{"formula": "Ru2AlB2", "sg": "Cmmm", "xc": "PBEsol+DMFT", "electronic heat capacity coefficient γ [mJ/(mol K²)]": 4.480}
{"formula": "NbCo8", "sg": "I4/mmm", "case": "at the lattice parameters of MnCo8", "xc": "PBEsol+DMFT", "electronic heat capacity coefficient γ [mJ/(mol K²)]": 94.23}
{"formula": "Y2CuGaGe2", "sg": "Pmm2", "xc": "r²SCAN", "energy above hull [meV/atom]": 0.0, "cohesive energy [eV/atom]": 4.56, "states at Fermi level [per eV per atom]": 0.38, "unenhanced Sommerfeld coefficient [mJ/(mol K²)]": 5.40, "density [g/cm³]": 6.33}
{"formula": "lead zirconium oxide (PbZrO3)", "sg": "Pbam", "xc": "r²SCAN", "vibrational entropy (50 K) [J/(mol K)]": 18.5, "vibrational entropy (100 K) [J/(mol K)]": 47.0, "vibrational entropy (200 K) [J/(mol K)]": 98.0, "vibrational entropy (298 K) [J/(mol K)]": 136.5, "vibrational entropy (600 K) [J/(mol K)]": 215.5, "vibrational entropy (1000 K) [J/(mol K)]": 277.5}
{"formula": "Tl2AgHg2Br8", "sg": "C2/m", "xc": "r²SCAN+rVV10", "energy above hull [meV/atom]": 10, "cohesive energy [eV/atom]": 2.26, "states at Fermi level [per eV per atom]": 0.14, "unenhanced Sommerfeld coefficient [mJ/(mol K²)]": 4.3, "density [g/cm³]": 6.60, "formation energy with spin-orbit coupling [eV/atom]": -0.600}
{"formula": "Sr3B2S6", "sg": "C2/c", "xc": "r²SCAN", "isochoric heat capacity (50 K) [J/(mol K)]": 70, "isochoric heat capacity (100 K) [J/(mol K)]": 143, "isochoric heat capacity (200 K) [J/(mol K)]": 202, "isochoric heat capacity (298 K) [J/(mol K)]": 229, "isochoric heat capacity (600 K) [J/(mol K)]": 260, "isochoric heat capacity (1000 K) [J/(mol K)]": 268}
{"formula": "Y2Se2Te", "sg": "Immm", "xc": "GGA-PBEsol", "lowest optical phonon at the zone centre (negative if imaginary) [cm⁻¹]": 35.71, "mean electronic relative permittivity": 8.221, "mean linear thermal expansion coefficient at 300 K [10⁻⁶/K]": 8.460, "mean Grüneisen parameter at 300 K": 0.741, "heat capacity at constant pressure at 300 K [J/(mol K)]": 120.95, "entropy at 298.15 K [J/(mol K)]": 206.50}
{"formula": "silver hexacyanoferrate(III) (Ag3Fe(CN)6)", "sg": "P-31m", "xc": "r²SCAN", "isochoric heat capacity (50 K) [J/(mol K)]": 94, "isochoric heat capacity (100 K) [J/(mol K)]": 160, "isochoric heat capacity (200 K) [J/(mol K)]": 248, "isochoric heat capacity (298 K) [J/(mol K)]": 291, "isochoric heat capacity (600 K) [J/(mol K)]": 339, "isochoric heat capacity (1000 K) [J/(mol K)]": 366}
{"formula": "YZn10Ga2", "sg": "Fmmm", "xc": "r²SCAN", "energy above hull [meV/atom]": 50, "cohesive energy [eV/atom]": 2.05, "states at Fermi level [per eV per atom]": 0.26, "unenhanced Sommerfeld coefficient [mJ/(mol K²)]": 7.9, "density [g/cm³]": 7.24}
{"formula": "CsInPuSe3", "sg": "P21/m", "xc": "r²SCAN+rVV10", "energy above hull [meV/atom]": 77, "cohesive energy [eV/atom]": 3.93, "states at Fermi level [per eV per atom]": 0.41, "unenhanced Sommerfeld coefficient [mJ/(mol K²)]": 5.76, "density [g/cm³]": 5.91, "formation energy with spin-orbit coupling [eV/atom]": -1.378}
{"formula": "ordered Ge0.125Si0.875", "sg": "Amm2", "xc": "r²SCAN", "lowest optical phonon at the zone centre (negative if imaginary) [cm⁻¹]": 93.78, "mean linear thermal expansion coefficient at 300 K [10⁻⁶/K]": 3.113, "mean Grüneisen parameter at 300 K": 0.538, "heat capacity at constant pressure at 300 K [J/(mol K)]": 20.19, "entropy at 298.15 K [J/(mol K)]": 20.07}
{"formula": "CrFe2Rh", "sg": "I4/mmm", "xc": "PBEsol+DMFT", "electronic heat capacity coefficient γ [mJ/(mol K²)]": 26.000}
{"formula": "Mg5STe4", "sg": "I-4m2", "xc": "r²SCAN", "lowest optical phonon at the zone centre (negative if imaginary) [cm⁻¹]": 43.19, "mean linear thermal expansion coefficient at 300 K [10⁻⁶/K]": 5.143, "mean Grüneisen parameter at 300 K": 0.511, "heat capacity at constant pressure at 300 K [J/(mol K)]": 232.5, "entropy at 298.15 K [J/(mol K)]": 360.0}
{"formula": "CsAg2HgF8", "sg": "P-1", "xc": "r²SCAN", "energy above hull [meV/atom]": 70, "cohesive energy [eV/atom]": 2.79, "states at Fermi level [per eV per atom]": 0.43, "unenhanced Sommerfeld coefficient [mJ/(mol K²)]": 12.2, "density [g/cm³]": 5.47, "formation energy with spin-orbit coupling [eV/atom]": -1.632}
{"formula": "La2SiP", "sg": "Cmcm", "xc": "r²SCAN+rVV10", "energy above hull [meV/atom]": 14, "cohesive energy [eV/atom]": 5.51, "states at Fermi level [per eV per atom]": 0.42, "unenhanced Sommerfeld coefficient [mJ/(mol K²)]": 4.00, "density [g/cm³]": 5.16}
{"formula": "PbCuHgO4", "sg": "Imma", "xc": "r²SCAN", "energy above hull [meV/atom]": 43, "cohesive energy [eV/atom]": 3.35, "states at Fermi level [per eV per atom]": 0.07, "unenhanced Sommerfeld coefficient [mJ/(mol K²)]": 1.12, "density [g/cm³]": 9.22, "formation energy with spin-orbit coupling [eV/atom]": -0.670}
{"formula": "ScNbAl4", "sg": "F-43m", "xc": "r²SCAN", "energy above hull [meV/atom]": 25, "cohesive energy [eV/atom]": 4.61, "states at Fermi level [per eV per atom]": 0.06, "unenhanced Sommerfeld coefficient [mJ/(mol K²)]": 0.90, "density [g/cm³]": 4.07}
{"formula": "BaRh2Ge2", "sg": "I4/mmm", "xc": "r²SCAN", "energy above hull [meV/atom]": 0.0, "cohesive energy [eV/atom]": 4.96, "states at Fermi level [per eV per atom]": 0.22, "unenhanced Sommerfeld coefficient [mJ/(mol K²)]": 2.65, "density [g/cm³]": 7.58}
{"formula": "AgGa5Se8", "sg": "P-42m", "xc": "r²SCAN+rVV10", "vibrational entropy (50 K) [J/(mol K)]": 76, "vibrational entropy (100 K) [J/(mol K)]": 197, "vibrational entropy (200 K) [J/(mol K)]": 388, "vibrational entropy (298 K) [J/(mol K)]": 515, "vibrational entropy (600 K) [J/(mol K)]": 753, "vibrational entropy (1000 K) [J/(mol K)]": 930}
{"formula": "rubidium platinocyanide (Rb2Pt(CN)4)", "sg": "Imma", "xc": "r²SCAN", "isochoric heat capacity (50 K) [J/(mol K)]": 85, "isochoric heat capacity (100 K) [J/(mol K)]": 129, "isochoric heat capacity (200 K) [J/(mol K)]": 182, "isochoric heat capacity (298 K) [J/(mol K)]": 208, "isochoric heat capacity (600 K) [J/(mol K)]": 236, "isochoric heat capacity (1000 K) [J/(mol K)]": 253}
{"formula": "CoPt12Cu3", "sg": "P4/mmm", "xc": "r²SCAN", "energy above hull [meV/atom]": 1, "cohesive energy [eV/atom]": 5.42, "states at Fermi level [per eV per atom]": 0.80, "unenhanced Sommerfeld coefficient [mJ/(mol K²)]": 30.2, "density [g/cm³]": 18.62, "formation energy with spin-orbit coupling [eV/atom]": -0.121}
{"formula": "ScHfAu6", "sg": "C2/m", "xc": "r²SCAN", "energy above hull [meV/atom]": 58, "cohesive energy [eV/atom]": 4.41, "states at Fermi level [per eV per atom]": 0.39, "unenhanced Sommerfeld coefficient [mJ/(mol K²)]": 7.36, "density [g/cm³]": 16.19, "formation energy with spin-orbit coupling [eV/atom]": -0.568}
{"formula": "U3Si2", "sg": "P4/mbm", "xc": "r²SCAN", "energy above hull [meV/atom]": 96, "cohesive energy [eV/atom]": 5.42, "states at Fermi level [per eV per atom]": 1.19, "unenhanced Sommerfeld coefficient [mJ/(mol K²)]": 14.00, "density [g/cm³]": 11.69, "formation energy with spin-orbit coupling [eV/atom]": -0.306, "measured": "density = 12.2 g/cm³ (tetragonal, X-ray density), formation enthalpy = -40.8 kcal/mol (298 K)"}
{"formula": "NbPt4S6Se4", "sg": "P3m1", "case": "+2.4% axial strain along [11-20] at fixed cross-section", "xc": "PBEsol+DMFT", "electronic heat capacity coefficient γ [mJ/(mol K²)]": 9.25}